## UMgB₂O₇ [Pbcm], at 600 kelvin
DFT (r2SCAN) results
median lifetime of heat-carrying phonons: 3.1 ps